Calculated properties

| compound | space group | functional | remark | result |
|---|---|---|---|---|
| Sr2Pd3Zn | P63/mmc | r2SCAN meta-GGA | - | elastic constant (C11) 119 GPa; elastic constant (C12) 50.2 GPa; elastic constant (C13) 53.0 GPa; elastic constant (C33) 133 GPa; elastic constant (C44) 18.2 GPa |
| C18H20Cd2N10O12 | P-1 | r2SCAN+rVV10 | - | elastic constant (C24) 7.6 GPa; elastic constant (C25) -6.3 GPa; elastic constant (C26) 12.2 GPa; elastic constant (C34) 5.5 GPa; elastic constant (C35) -9.2 GPa; elastic constant (C36) -0.5 GPa |
| AuRhS2 | R-3m | r2SCAN meta-GGA | - | elastic constant (C11) 151 GPa; elastic constant (C12) 64.4 GPa; elastic constant (C13) 92.0 GPa; elastic constant (C33) 327 GPa; elastic constant (C44) 20.0 GPa; elastic constant (C14) -2.5 GPa |
| ScHf2Zr3 | P-62m | r2SCAN meta-GGA | - | elastic constant (C11) 163 GPa; elastic constant (C12) 53.4 GPa; elastic constant (C13) 57.8 GPa; elastic constant (C33) 168 GPa; elastic constant (C44) 47.7 GPa |
| Y2RhGa | P21/m | r2SCAN meta-GGA | - | elastic constant (C11) 106 GPa; elastic constant (C12) 77.3 GPa; elastic constant (C13) 68.5 GPa; elastic constant (C22) 102 GPa; elastic constant (C23) 77.1 GPa; elastic constant (C33) 81.3 GPa |
| Sc2Ag4Zn3 | Fmmm | r2SCAN meta-GGA | elastically unstable | elastic constant (C44) 48.2 GPa; elastic constant (C55) -14.1 GPa; elastic constant (C66) 48.5 GPa |
| Zr2Pd3Pt3 | Pmmm | r2SCAN meta-GGA | - | elastic constant (C44) 115 GPa; elastic constant (C55) 122 GPa; elastic constant (C66) 109 GPa |
| monoclinic Gd2WO6 | - | r2SCAN meta-GGA | - | elastic constant (C11) 192 GPa; elastic constant (C12) 69.9 GPa; elastic constant (C13) 94.7 GPa; elastic constant (C22) 208 GPa; elastic constant (C23) 84.1 GPa; elastic constant (C33) 248 GPa |
| PdCu6Zn2 | C2/m | r2SCAN meta-GGA | - | elastic constant (C46) 1.5 GPa |
| Mg2Mn3O8 | C2/m | r2SCAN+U | - | elastic constant (C11) 268 GPa; elastic constant (C12) 79.1 GPa; elastic constant (C13) 117 GPa; elastic constant (C22) 318 GPa; elastic constant (C23) 93.2 GPa; elastic constant (C33) 247 GPa |
| Nb5Rh | Cmmm | r2SCAN meta-GGA | - | elastic constant (C11) 266 GPa; elastic constant (C12) 170 GPa; elastic constant (C13) 145 GPa; elastic constant (C22) 281 GPa; elastic constant (C23) 146 GPa; elastic constant (C33) 293 GPa |
| FeIn2Te4 | I-4 | r2SCAN+rVV10 | - | elastic constant (C16) 0.3 GPa |
| Cu3CrS4 | P-43m | r2SCAN meta-GGA | - | elastic constant (C11) 86.7 GPa; elastic constant (C12) 24.7 GPa; elastic constant (C44) 18.6 GPa |
| AgCuF3 | P-1 | r2SCAN meta-GGA | - | elastic constant (C24) -11.1 GPa; elastic constant (C25) -0.4 GPa; elastic constant (C26) -7.8 GPa; elastic constant (C34) -2.7 GPa; elastic constant (C35) -2.0 GPa; elastic constant (C36) -1.1 GPa |
| MnInO3 | P-1 | r2SCAN+U | - | elastic constant (C45) -1.0 GPa; elastic constant (C46) -10.5 GPa; elastic constant (C56) -0.3 GPa |
| La2Ag2O2SeS | P4mm | r2SCAN meta-GGA | - | elastic constant (C11) 152 GPa; elastic constant (C12) 53.6 GPa; elastic constant (C13) 52.1 GPa; elastic constant (C33) 91.9 GPa; elastic constant (C44) 31.9 GPa; elastic constant (C66) 47.7 GPa |
| Ba3Pd2Bi4 | C2/m | r2SCAN+rVV10 | - | elastic constant (C46) 6.1 GPa |
| SrNiRhAs2 | P4/nmm | r2SCAN meta-GGA | - | elastic constant (C11) 161 GPa; elastic constant (C12) 81.0 GPa; elastic constant (C13) 86.6 GPa; elastic constant (C33) 171 GPa; elastic constant (C44) 66.2 GPa; elastic constant (C66) 48.5 GPa |
| K2Al(SO4)F3 | Pbcn | r2SCAN meta-GGA | - | elastic constant (C11) 58.9 GPa; elastic constant (C12) 27.8 GPa; elastic constant (C13) 16.0 GPa; elastic constant (C22) 60.0 GPa; elastic constant (C23) 14.7 GPa; elastic constant (C33) 102 GPa |
| Bi2OS2 | P4/nmm | r2SCAN+rVV10 | - | elastic constant (C11) 147 GPa; elastic constant (C12) 77.8 GPa; elastic constant (C13) 37.1 GPa; elastic constant (C33) 87.1 GPa; elastic constant (C44) 15.6 GPa; elastic constant (C66) 79.6 GPa |
| AgMnOSe | P4/nmm | r2SCAN meta-GGA | - | elastic constant (C11) 115 GPa; elastic constant (C12) 82.3 GPa; elastic constant (C13) 51.1 GPa; elastic constant (C33) 89.9 GPa; elastic constant (C44) 13.1 GPa; elastic constant (C66) 52.5 GPa |
| Y4Pd3Al | Pmm2 | r2SCAN meta-GGA | - | elastic constant (C11) 98.3 GPa; elastic constant (C12) 69.9 GPa; elastic constant (C13) 58.7 GPa; elastic constant (C22) 110 GPa; elastic constant (C23) 71.3 GPa; elastic constant (C33) 121 GPa |
| La4PtTe2Se | P2/m | r2SCAN+rVV10 | - | elastic constant (C46) 8.6 GPa |
| WMn4Ru | F-43m | r2SCAN meta-GGA | - | elastic constant (C11) 332 GPa; elastic constant (C12) 107 GPa; elastic constant (C44) 118 GPa |
| YSb3S6 | P21/m | r2SCAN+rVV10 | - | elastic constant (C44) 21.3 GPa; elastic constant (C55) 16.9 GPa; elastic constant (C66) 28.6 GPa; elastic constant (C15) 8.4 GPa; elastic constant (C25) 6.3 GPa; elastic constant (C35) 0.0 GPa |
| Al10Si2O19 | Pm | r2SCAN meta-GGA | - | elastic constant (C46) 1.2 GPa |
| Zr3AuS | Cmcm | r2SCAN meta-GGA | - | elastic constant (C11) 172 GPa; elastic constant (C12) 126 GPa; elastic constant (C13) 106 GPa; elastic constant (C22) 159 GPa; elastic constant (C23) 90.3 GPa; elastic constant (C33) 242 GPa |
| K2Mg(CO3)2 | R-3m | r2SCAN meta-GGA | - | elastic constant (C11) 179 GPa; elastic constant (C12) 55.3 GPa; elastic constant (C13) 31.6 GPa; elastic constant (C33) 64.0 GPa; elastic constant (C44) 10.0 GPa; elastic constant (C14) 0.7 GPa |
| Mo2CoRh5 | Amm2 | r2SCAN meta-GGA | - | elastic constant (C44) 129 GPa; elastic constant (C55) 115 GPa; elastic constant (C66) 117 GPa |
| Sc2CrSbO8 | Cmmm | r2SCAN+U | - | elastic constant (C44) 69.2 GPa; elastic constant (C55) 147 GPa; elastic constant (C66) 40.6 GPa |
| Ta5Mo4Fe | P4/mmm | r2SCAN meta-GGA | - | elastic constant (C11) 386 GPa; elastic constant (C12) 151 GPa; elastic constant (C13) 155 GPa; elastic constant (C33) 393 GPa; elastic constant (C44) 61.4 GPa; elastic constant (C66) 68.5 GPa |
| ordered LaRh2Sn0.5Ge1.5 | P-4m2 | r2SCAN meta-GGA | - | elastic constant (C11) 192 GPa; elastic constant (C12) 94.8 GPa; elastic constant (C13) 116 GPa; elastic constant (C33) 183 GPa; elastic constant (C44) 53.2 GPa; elastic constant (C66) 49.7 GPa |